First-principles data

PBEsol+DMFT run on Sc4RuCo3 (P4/mmm) finished: Sommerfeld parameter γ = 10.816 mJ/(mol K²)
PET-OMAD-S (machine-learned potential) run on SrSnSSe (Pmm2, #25) finished: softest optical mode frequency at q = 0 (negative if unstable) = 19.51 cm⁻¹, mean linear expansion coefficient α at 300 K = 12.49 ppm/°C, average Grüneisen parameter at 300 K = 1.108, C_p at 300 K = 97.72 J/(mol K), entropy at 298.15 K = 166.00 J/(mol K)
PBEsol+DMFT run on TaCrMo4C4 (P2/m, #10) finished: Sommerfeld parameter γ = 22.50 mJ/(mol K²)
PBEsol+DMFT run on CoMn7 (Fm-3m, #225) finished: Sommerfeld parameter γ = 52.912 mJ/(mol K²)
r2SCAN, harmonic, at constant volume run on AlGeO3 (P-31m, #162) finished: harmonic heat capacity C_V at 298 K (r2SCAN) = 84.0 J/(mol K)
PBEsol+DMFT run on CrAs2 (P63/mmc, #194) finished: Sommerfeld parameter γ = 1.785 mJ/(mol K²)
DFT (r2SCAN) run on HfZrAuC (R3m, #160) finished: E_hull = 104 meV per atom, atomization energy per atom = 6.52 eV atom⁻¹, density of states at the Fermi level = 0.46 per eV per atom, unrenormalized Sommerfeld coefficient γ_0 = 4.32 mJ/(mol K²), D_calc = 11.89 g cm⁻³, formation energy per atom including spin-orbit coupling = -0.761 eV atom⁻¹
DFT (r2SCAN) run on Pd5Al3 (Cmmm, #65) finished: softest optical mode frequency at q = 0 (negative if unstable) = 49.09 cm⁻¹, mean linear expansion coefficient α at 300 K = 11.85 ppm/°C, average Grüneisen parameter at 300 K = 2.323, C_p at 300 K = 192.08 J/(mol K), entropy at 298.15 K = 256.56 J/(mol K)
r2SCAN+rVV10 run on Rb2Np2TiS6 (C2/m, #12) finished: E_hull = 61 meV per atom, atomization energy per atom = 4.96 eV atom⁻¹, density of states at the Fermi level = 0.10 per eV per atom, unrenormalized Sommerfeld coefficient γ_0 = 2.5 mJ/(mol K²), D_calc = 4.79 g cm⁻³, formation energy per atom including spin-orbit coupling = -1.751 eV atom⁻¹
DFT (r2SCAN) run on YPd6Sb (P4/mmm, #123) finished: E_hull = 46 meV per atom, atomization energy per atom = 4.52 eV atom⁻¹, density of states at the Fermi level = 0.41 per eV per atom, unrenormalized Sommerfeld coefficient γ_0 = 7.76 mJ/(mol K²), D_calc = 10.58 g cm⁻³, formation energy per atom including spin-orbit coupling = -0.602 eV atom⁻¹
PBEsol+DMFT run on Ni2Te (Cmcm, #63), fixed Ni2Se cell finished: Sommerfeld parameter γ = 9.534 mJ/(mol K²)
PBEsol+DMFT run on ZrTiVN3 (P3m1, #156), biaxially strained by -4.5% in the (11-20) plane, cell otherwise fixed finished: Sommerfeld parameter γ = 10.782 mJ/(mol K²)
DFT (r2SCAN) run on AgZr2Al (P4/mmm, #123) finished: softest optical mode frequency at q = 0 (negative if unstable) = 111.3 cm⁻¹, mean linear expansion coefficient α at 300 K = 10.27 ppm/°C, average Grüneisen parameter at 300 K = 1.637, C_p at 300 K = 97.48 J/(mol K), entropy at 298.15 K = 137.96 J/(mol K)
DFT (r2SCAN) run on NbCr2B4 (Immm, #71) finished: E_hull = 14 meV per atom, atomization energy per atom = 6.01 eV atom⁻¹, density of states at the Fermi level = 0.40 per eV per atom, unrenormalized Sommerfeld coefficient γ_0 = 6.51 mJ/(mol K²), D_calc = 6.33 g cm⁻³
DFT (r2SCAN) run on CeAu4Zn2 (I4/mmm, #139) finished: E_hull = 0.0 meV per atom, atomization energy per atom = 3.48 eV atom⁻¹, density of states at the Fermi level = 0.50 per eV per atom, unrenormalized Sommerfeld coefficient γ_0 = 8.26 mJ/(mol K²), D_calc = 13.4 g cm⁻³
DFT (r2SCAN) run on Li8InO6 (R-3, #148) finished: E_hull = 59 meV per atom, atomization energy per atom = 3.99 eV atom⁻¹, density of states at the Fermi level = 0.46 per eV per atom, unrenormalized Sommerfeld coefficient γ_0 = 16.5 mJ/(mol K²), D_calc = 3.30 g cm⁻³